| Crystal | Functional | Remark | Insulator density [g/cm3] | High-frequency dielectric constant of the insulator |
|---|---|---|---|---|
| amorphous Ba<sub>2</sub>Ta<sub>2</sub>O<sub>7</sub> gate dielectric on GaN | r2SCAN | a learned potential made the glass | 6.06 | 3.25 |
| amorphous Ta<sub>0.8</sub>Nb<sub>0.2</sub>O<sub>1.52</sub>N<sub>0.65</sub> gate dielectric on 1L MoS<sub>2</sub> | r2SCAN | a learned potential made the glass; this method failed its lab check | 6.972 | 5.204 |
| amorphous Al0.6B0.4O1.5 on Si | r2SCAN | a learned potential made the glass; this method failed its lab check | 2.361 | 2.344 |
| amorphous Y<sub>0.6</sub>Al<sub>0.4</sub>O<sub>0.91</sub>N<sub>0.39</sub> gate dielectric on Si | r2SCAN | a learned potential made the glass; this method failed its lab check | 4.346 | 4.072 |
| amorphous Y<sub>0.7</sub>Sr<sub>0.3</sub>O<sub>1.35</sub> gate dielectric on 4H-SiC | r2SCAN | a learned potential made the glass | 4.737 | 3.613 |